Calculated properties

* C11H9ClN2 [P-1]: r2SCAN+rVV10 elastic constant (C44) 8.3 GPa, elastic constant (C55) 6.1 GPa, elastic constant (C66) 3.1 GPa, elastic constant (C14) -1.2 GPa, elastic constant (C15) 0.1 GPa, elastic constant (C16) 1.0 GPa
* Sr3Mn4Ge4 [I-43m, cubic]: DFT-r2SCAN elastic constant (C11) 117 GPa, elastic constant (C12) 19.7 GPa, elastic constant (C44) 28.1 GPa
* Co3Mn3V2O16 [P1, triclinic]: r2SCAN+U elastic constant (C11) 273 GPa, elastic constant (C12) 79.8 GPa, elastic constant (C13) 76.9 GPa, elastic constant (C22) 280 GPa, elastic constant (C23) 79.4 GPa, elastic constant (C33) 213 GPa
* Tm2Cu(SO4)2(TeO3)2 [P-1, triclinic]: DFT-r2SCAN elastic constant (C45) 5.8 GPa, elastic constant (C46) -3.5 GPa, elastic constant (C56) 1.7 GPa
* Y2ScCuAl3Ge2 [Amm2]: DFT-r2SCAN elastic constant (C44) 47.5 GPa, elastic constant (C55) 81.2 GPa, elastic constant (C66) 85.3 GPa
* YPd9Sn2 [P4/mmm, tetragonal]: DFT-r2SCAN elastic constant (C11) 215 GPa, elastic constant (C12) 123 GPa, elastic constant (C13) 128 GPa, elastic constant (C33) 214 GPa, elastic constant (C44) 76.8 GPa, elastic constant (C66) 70.5 GPa
* AgInTeS [Cc]: r2SCAN+rVV10 elastic constant (C44) 22.0 GPa, elastic constant (C55) 20.7 GPa, elastic constant (C66) 8.8 GPa, elastic constant (C15) -2.7 GPa, elastic constant (C25) 2.0 GPa, elastic constant (C35) -1.5 GPa
* CsLi2(OH)3 [P21/m, monoclinic]: DFT-r2SCAN elastic constant (C46) 3.3 GPa
* C12H12BIN8Pb [P-1, triclinic]: r2SCAN+rVV10 elastic constant (C11) 17.0 GPa, elastic constant (C12) 16.3 GPa, elastic constant (C13) 5.1 GPa, elastic constant (C22) 37.1 GPa, elastic constant (C23) 2.3 GPa, elastic constant (C33) 22.4 GPa
* YRhSn [P-62m, hexagonal]: DFT-r2SCAN elastic constant (C11) 181 GPa, elastic constant (C12) 79.7 GPa, elastic constant (C13) 97.8 GPa, elastic constant (C33) 134 GPa, elastic constant (C44) 54.2 GPa
* Y6AlSb2 [P-62m, hexagonal]: r2SCAN+rVV10 elastic constant (C11) 115 GPa, elastic constant (C12) 44.6 GPa, elastic constant (C13) 41.9 GPa, elastic constant (C33) 88.1 GPa, elastic constant (C44) 42.8 GPa
* Y2PdCu [P21/m, monoclinic]: DFT-r2SCAN elastic constant (C44) 32.9 GPa, elastic constant (C55) 23.2 GPa, elastic constant (C66) 34.2 GPa, elastic constant (C15) 0.8 GPa, elastic constant (C25) 1.4 GPa, elastic constant (C35) 4.7 GPa